According to GW (G0W0 from r2SCAN), AsGa$_3$S$_3$ [Cm] has a calculated least direct gap of 2.26 eV, a quasiparticle weight at valence top of 0.77, a quasiparticle weight at conduction bottom of 0.80, a calculated band gap with spin-orbit coupling of 2.11 eV and a calculated least direct gap with spin-orbit coupling of 2.26 eV.

According to DFT-r2SCAN, CmMnSbO [P4/nmm] has a hole mass (in the ab plane) of 0.32 m_e and a hole mass (along c) of 14 m_e.

According to r2SCAN+rVV10, Ag$_3$As$_2$FrRb$_2$ [R$\bar{3}$m] has a volume of 30.2 Å³ per atom.

According to r2SCAN+rVV10, the (0001) surface of rhombohedral Bi2Te3 [R-3m] (ending in Te over Bi) has an outer atoms move out from slab middle (Te) of 0.00 Å.

At the r2SCAN+rVV10 with HSE06 band edges level, Fe(110) deposited on ferroelectric orthorhombic HfO$_2$(110) (remark: this method failed a lab check: a barrier's change between two metals on one substrate) shows an electron barrier of 2.19 eV and a hole barrier of 3.85 eV.

At the DFT-r2SCAN level, ScNi4Ga2Al [R-3m] (remark: metallic, and in good metals electrons carry most of the heat) shows a bulk over shear modulus of 2.76, a longitudinal sound speed of 5.54 km/s, a transverse sound speed of 2.74 km/s, a mean sound speed of 3.07 km/s, a Debye temperature of 393 K and a minimum lattice thermal conductivity of 1.1 W/(m K).

According to DFT-HSE06, HfScW$_4$ [F$\bar{4}$3m] has a density of states within about 0.2 eV of the Fermi level of 0.582 states/eV per atom.

According to PET-MAD-S 1.6 (machine-learned potential), CsBiH [C2/m] has a lowest optical phonon at the zone centre (negative if imaginary) of 29.77 cm⁻¹.

At the r2SCAN+SOC level, the (010) surface of TiV2WN2 [Imm2] (4.2 Å film) shows a work function of 3.70 eV.

At the DFT-r2SCAN level, Mg3Pd [Cmcm] shows a permittivity at 633 nm (ε1) of -22 and a permittivity at 633 nm (ε2) of 14.

At the DFT-r2SCAN level, NiO$_6$SrTe [P312] ((0001) biaxial strain, ε$_∥$ = +3.6%, ε$_⊥$ = 0) shows a lowest optical phonon at the zone centre (negative if imaginary) of 108.9 cm⁻¹, a mean electronic relative permittivity of 4.971 and a long-wavelength refractive index (mean over directions) of 2.230.

At the DD-r2SCANH with spin-orbit coupling level, BaCuGeLiSe$_4$ [I$\bar{4}$] shows a calculated band gap of 1.93 eV.

According to r2SCAN+rVV10, Cu$_3$NbSeTe$_3$ [R3m] has a gap slope with pressure of -33.1 meV/GPa, a calculated gap slope with log volume of 1.29 eV, a calculated least direct gap slope with log volume of 1.58 eV and a hydrostatic bulk modulus of 38.9 GPa.

At the r2SCAN+U level, Al$_4$Mn$_3$O$_{12}$Y [Im$\bar{3}$] shows a net magnetic moment of 0.00 μB per atom.

At the TASK level, O$_5$SrTi$_2$ [Cmcm] shows a calculated excess of the least direct gap over the band gap in TASK of 0.01 eV.

At the r2SCAN shifted to the HSE06 gap level, AlBaO$_6$Os [P312] shows a calculated onset above band gap of 0.09 eV, an onset of direct absorption at 10 per μm of 2.39 eV, a direct absorption at 589 nm of 8.4 per μm and an efficiency of an ideal solar cell 0.5 μm thick by direct absorption of 19.8 %.

At the DFT-PBEsol level, Cu$_2$Te$_3$Zr [C2/m] (2 GPa) shows a lowest optical phonon at the zone centre (negative if imaginary) of 41.76 cm⁻¹.

At the PBEsol+DMFT at 600 K with a fixed double counting, paramagnetic level, NiV [P4/mmm] shows a paramagnet's gap by DMFT of 0.0 eV, a mass enhancement by DMFT of 1.35, an electronic heat capacity coefficient γ by DMFT, per formula unit of 6.0 mJ/(mol K²), a largest instantaneous local moment along one axis by DMFT of 1.89 μB and a paramagnet's largest lasting local moment along one axis by DMFT of 0.22 μB.

At the DFT-r2SCAN level, C$_2$SiTa$_4$ [Cmcm] shows a volume of 13.4 Å³ per atom.

According to DFT-r2SCAN, AlInSr [Pnma] has a resistivity times mean free path along worst axis of 66.6 ×10⁻¹⁶ Ω m².

According to r2SCAN+rVV10, BrHgIn [P4/nmm] has a formation energy of -0.43 eV per atom.

According to DFT-r2SCAN, NbO$_4$Tl$_3$ [Imm2] has a mean Bader basin volume (Tl) of 31.0 Å³, a mean Bader basin volume (Nb) of 11.8 Å³ and a mean Bader basin volume (O) of 16.6 Å³.

According to DFT-PBEsol, C$_2$SeSnV$_4$ [P$\bar{6}$m2] has a volume of 12.5 Å³ per atom.

At the r2SCAN+U level, MnO$_4$Y [I4$_1$/amd] shows an elastic constant (C11) of 227 GPa, an elastic constant (C12) of 53.7 GPa, an elastic constant (C13) of 90.5 GPa, an elastic constant (C33) of 332 GPa, an elastic constant (C44) of 52.7 GPa and an elastic constant (C66) of 16.2 GPa.

According to r2SCAN+U, CaFe$_4$O$_8$Ra [P$\bar{3}$1m] has a hole mass (in the ab plane) of 5.0 m_e and a hole mass (along c) of 3.5 m_e.

According to r2SCAN+rVV10 with HSE06 band edges, Sn(110) deposited on HfSe$_3$(001) (remark: this method failed a lab check: a barrier's change between two metals on one substrate) has an electron barrier of 0.257 eV and a hole barrier of 0.570 eV.

At the DFT-r2SCAN level, Rh$_2$Ti$_3$ [P4/mmm] (remark: the crystal is unstable) shows an energy given off on taking up H2 of 1.61 eV per molecule.

According to r2SCAN+rVV10, monolayer ZrS2 on WSi2(110) has a unrelaxed work of separation of 0.981 J/m², a spacing of 2.616 Å, a work function of the contact of 4.293 eV and a change of vacuum level on adding the sheet of 0.934 eV.

According to r2SCAN+rVV10 with HSE06 band edges, monolayer Mo$_x$W$_{1-x}$Te$_2$ (x = 0.75) stacked on monolayer PtSSe (remark: this method failed a lab check: barrier for holes) has a hole barrier from the lower sheet into the upper of -0.986 eV.

At the DFT-r2SCAN level, AlN$_4$Sc$_2$Y [Cmm2] shows a hole mass (harmonic mean over directions) of 0.576 m_e and an energy relative to the P4mm order of -34.02 meV/atom.

At the DFT-r2SCAN level, HfNi$_2$Si$_2$ [I4/mmm] shows a lattice constant a of 3.724 Å and a lattice constant c of 9.624 Å.

According to DFT-HSE06, CsVO3 [Pbcm] has a calculated smallest direct gap of 4.646 eV.